DFT results

r²SCAN+rVV10 run on MnCr3Te8 in R-3m (remark: metallic, and in good metals electrons carry most of the heat) finished: Pugh's ratio B/G = 2.85, longitudinal wave speed cL = 2.79 km/s, transverse sound velocity = 1.37 km/s, average sound velocity = 1.53 km/s, Debye temperature θD = 153 K, minimal lattice thermal conductivity (k_min) = 0.34 W m⁻¹ K⁻¹
r²SCAN+rVV10 run on C14H10O2N2Br2 in P-1 finished: electric field gradient (EFG) Vzz at oxygen nuclei = 13.8 ×10²¹ V/m², asymmetry parameter of the electric field gradient at O = 0.51, absolute value of the nuclear quadrupole coupling constant of oxygen = 8.53 MHz, max. NQR freq. (O) = 2.45 MHz, electric field gradient (EFG) Vzz at nitrogen nuclei = -8.55 ×10²¹ V/m², asymmetry parameter of the electric field gradient at N = 0.43
PBEsol run on monoclinic AgSr2 in C2/m, (001) surface plane, 15.0-Å-thick slab finished: vacuum work function = 2.54 eV
HSE06 run on monoclinic Sn2Cu3 in C2/m (remark: doubtful: it includes the strain energy of another functional's geometry) finished: formation energy per atom = 0.09 eV/atom
r2SCAN run on Sc3Ag2Ga3 in Cmcm finished: spectral width of the hyperbolic regime = 0.00 eV, mean interband ε″ (800–2500 nm) = 38
r2SCAN run on tetragonal Ga4AuMg5 in P4/mmm finished: worst-axis resistivity scaling figure of merit ρ0 × λ = 9.66 ×10⁻¹⁶ Ω m²
r²SCAN+rVV10 with HSE06 band edges run on MgPSe3(0001) deposited on Si(111) finished: valence band step from the substrate to the film = -1.59 eV, conduction band step from the substrate to the film = 0.292 eV
r2SCAN run on orthorhombic Cd3F4 in Cmmm finished: shortest Cd–F bond length = 2.32 Å
r2SCAN run on Sc4Co2Rh in R-3m finished: d ln μ/d ln V of the magnetic moment μ = 4.15, K = 85.1 GPa
r²SCAN+rVV10 run on Al0.78La0.22O1.5 glass (remark: a learned potential made the glass; this method failed its lab check; its conductivities tend to be low) finished: Allen–Feldman thermal conductivity κAF at T = 100 K = 0.434 W m⁻¹ K⁻¹, Allen–Feldman thermal conductivity κAF at T = 150 K = 0.651 W m⁻¹ K⁻¹, Allen–Feldman thermal conductivity κAF at T = 200 K = 0.814 W m⁻¹ K⁻¹, Allen–Feldman thermal conductivity κAF at T = 250 K = 0.934 W m⁻¹ K⁻¹, Allen–Feldman thermal conductivity κAF at T = 400 K = 1.13 W m⁻¹ K⁻¹, Allen–Feldman thermal conductivity κAF at T = 500 K = 1.20 W m⁻¹ K⁻¹
PBEsol run on orthorhombic YLaSe3 in Pnma finished: aggregate shear-wave velocity VS = 2.033 km/s, Debye temperature ΘD from the average sound velocity = 225.0 K
r²SCAN+SOC run on trigonal lead bromoiodide (PbIBr) in P3m1 finished: valence-band spin splitting = 25 meV, valence-band spin-splitting coefficient α = 0.38 eV Å, conduction-band spin splitting = 38 meV, conduction-band spin-splitting coefficient α = 0.65 eV Å
r2SCAN run on tetragonal SnIr2Zr2 in P4/mbm finished: electric field gradient (EFG) Vzz at zirconium nuclei = 11.1 ×10²¹ V/m², asymmetry parameter of the electric field gradient at Zr = 0.53, absolute value of the nuclear quadrupole coupling constant of zirconium = 47.2 MHz, max. NQR freq. (Zr) = 13.5 MHz, electric field gradient (EFG) Vzz at tin nuclei = 6.98 ×10²¹ V/m², asymmetry parameter of the electric field gradient at Sn = 0.00
HSE06+BSE run on monoclinic Al2SrBaF10 in C2 finished: Eb^exc of the direct-exciton ground state = 1.762 eV, index of refraction at 589 nm (excitons included) = 1.460
r²SCAN+rVV10 run on Cs3Pb2NpS6 in C2/m finished: average electron effective mass = 9.90 mₑ
PBEsol run on AuInSn2 in P4/mmm finished: ρλ figure of merit for c-axis transport = 10.72 10⁻¹⁶ Ω m², ν (Hill average) = 0.414, longitudinal sound speed in the polycrystalline material = 2.717 km/s, aggregate shear-wave velocity VS = 1.042 km/s, Debye temperature ΘD from the average sound velocity = 122.5 K
r²SCAN+SOC run on tetragonal GaNi2Hf2Sb in I-42d (remark: The undoped crystal's own electrons and holes change the coefficient by 10 μV/K or more up to 10¹⁹ per cm³ at 600 K and up to 10²⁰ at 900 K, and the second set's often at heavier doping and lower temperature too. Those values, of which some even have their sign reversed, hang on the gap, and on giving electrons and holes the same relaxation time. HSE06 gives these bands a gap of 0.50 eV) finished: electrical conductivity per relaxation time σ/τ of the undoped material at room temperature = 0.00011 ×10¹⁸ per Ω m s, electrical conductivity per relaxation time σ/τ of the undoped material at 600 K = 0.063 ×10¹⁸ per Ω m s, electrical conductivity per relaxation time σ/τ of the undoped material at 900 K = 0.70 ×10¹⁸ per Ω m s
SOGGA run on Ni2PtMn in P4/mmm finished: min. optical phonon freq. at Γ (imag. as negative) = 167.3 cm-1
r²SCAN+rVV10 run on orthorhombic HoSI in Pmmn finished: atomic volume = 33.4 Å³/atom
r²SCAN with HSE06 band edges run on triclinic RbH2I3O9 in P1, rubidium-site vacancy (V_Rb), site 1a: 0 0 0 (remark: further charges may be stable) finished: acceptor ionization energy (-/0) = 1.05 eV, (-/0) CTL below the CBM = 3.79 eV
HSE06 run on Lu0.75Bi0.25VO4 in I41/a, configurationally random alloy finished: calculated E_gap = 3.68 eV
r2SCAN run on tetragonal Al6MoZr in P4/mmm finished: reflectance at a wavelength of 450 nm = 54 %, reflectance at a wavelength of 550 nm = 48 %, reflectance at a wavelength of 633 nm = 52 %, reflectance at a wavelength of 650 nm = 53 %
r2SCAN run on VRhIr2 in Ama2 finished: unscreened intraband plasma energy = 4.83 eV, lowest principal unscreened plasma frequency = 4.63 eV, absorptance averaged over the solar spectrum in the opaque limit = 34 %, visible light transmission (VLT) through a 10 nm film = 6 %, spectral width of the hyperbolic regime = 0.00 eV, mean interband ε″ (800–2500 nm) = 45
r2SCAN run on Mo2Zn9Al3 in P-3m1 finished: bulk modulus B = 113 GPa
r2SCAN run on tetragonal Al2ZrSc9 in P4/mmm finished: DOS at the Fermi level = 0.94 per eV per atom
r2SCAN run on Y2ZrZn in P4/mmm finished: interband ε2 at 0.5 eV = 59, interband ε2 at 0.75 eV = 60, interband ε2 at 1 eV = 49, interband ε2 at 1.25 eV = 30, interband ε2 at 1.5 eV = 18, interband ε2 at 2 eV = 15
r2SCAN run on trigonal GaPd3Mg2 in P-3m1 finished: shear modulus = 30.9 GPa, modulus of elasticity in tension = 85.5 GPa, negative ratio of transverse to axial strain = 0.38, density ρ = 8.00 g cm⁻³, K = 124 GPa, AU = 6.7
r2SCAN run on hexagonal GaNiCe in P-62m finished: DOS at the Fermi level = 0.64 per eV per atom
r2SCAN run on tetragonal Pd3IrLa2Si4 in P-4m2 finished: bulk modulus B = 134 GPa
r²SCAN+rVV10 with HSE06 band edges run on NaScO2(10-14) deposited on Cu2CdSiS4(110) finished: valence band step from the substrate to the film = -1.32 eV, conduction band step from the substrate to the film = 2.11 eV
r2SCAN run on MgAl2SnO6 in R3 finished: average electron effective mass = 0.41 mₑ
r2SCAN run on Na7CuGa8Si16O48 in C2 finished: formation energy per atom = -2.64 eV/atom